At the PBEsol level, Y2AuPd (Fm-3m) shows a conventional cell volume of 345.7 Å³, a number of atoms in the cell of 16 and a volume per atom of 21.61 Å³.

According to PBEsol, SiGe8C (Cm) has a unit-cell volume (20 atoms) of 409.5 Å³.

According to r2SCAN, InNbO3 (Pca2_1) has a unit-cell volume (Z = 4) of 300.6 Å³.

At the revPBE level, TiCoPtAl (Pmmm) shows a unit cell volume of 57.68 Å³ and a number of formula units Z of 1.

According to rigid-ion Morse (force field), α-PbO2-type germanium oxide (Pbcn) has a unit cell volume of 112.2 Å³ and a number of formula units Z of 4.

According to r²SCAN+rVV10, Yb2O3 (ytterbium(III) oxide) (Pmma) has a unit cell volume of 140.0 Å³ and a number of atoms in the cell of 10.

According to PBEsol, Li4Ga4S4TeSe3 (P1) has a volume of the conventional unit cell of 351.7 Å³ and a number of atoms in the cell of 16.

At the vdW-DF-cx level, GaInN2 (P3m1) shows a unit-cell volume of 53.91 Å³ and a number of formula units Z of 1.

According to rev-vdW-DF2, murashkoite (iron monophosphide) has a cell volume V of 90.12 Å³ and a number of atoms in the cell of 8.

At the r²SCAN+rVV10 level, CsSr2Br5 (I4/mcm) shows a volume of the conventional unit cell of 1080 Å³ and a number of formula units Z of 4.

At the r2SCAN level, Ba3La2Sb4 (P-1) shows a unit cell volume of 690.1 Å³, a number of atoms in the cell of 18 and a volume per atom of 38.34 Å³.

According to HSE06, cubic perovskite rubidium calcium fluoride has a unit cell volume (5 atoms) of 89.90 Å³.

According to r2SCAN, TlCa4Ti2Ta3O16 (P21/c) has a unit cell volume (Z = 2) of 670.8 Å³.

At the r²SCAN+rVV10 level, Cu2Ni3S4 (P-3m1) shows a unit-cell volume of 125.8 Å³ and a number of formula units Z of 1.

At the r2SCAN level, Rh13Al2 (P-1) shows a unit cell volume of 205.5 Å³ and a number of atoms in the cell of 15.

According to HSE06, TaNb2W3 (P4/mmm) has a conventional cell volume (Z = 1) of 100.1 Å³ and a volume per atom of 16.68 Å³.

At the PBEsol level, CrTiNbN3 (P3m1) shows a unit-cell volume of 56.52 Å³ and a number of formula units Z of 1.

According to r2SCAN, Ba3Eu2Si2N6 (C2/c) has a volume of the conventional unit cell of 927.7 Å³ and a number of atoms in the cell of 52.

At the MACE-MPA-0 (machine-learned potential) level, NaSbSe2 (C2/c) shows a unit cell volume of 446.9 Å³ and a number of atoms in the cell of 16.

At the r²SCAN+rVV10 level, Ca2PdH5 (I4mm) shows a volume of the conventional unit cell (Z = 2) of 175.5 Å³.

At the r2SCAN level, MgMn2C (P63/mmc) shows a volume of the unit cell of 102.6 Å³ and a number of formula units Z of 2.

According to r2SCAN, Zn2SnF6 (P-31m) has a unit cell volume (9 atoms) of 125.8 Å³.

According to r2SCAN, Ca2AgCuF8 (P-1) has a unit cell volume (Z = 1) of 159.4 Å³ and a volume per atom of 13.28 Å³.

According to r²SCAN+rVV10, Ta3SBr7 (Cm) has a unit cell volume (Z = 2) of 549.6 Å³.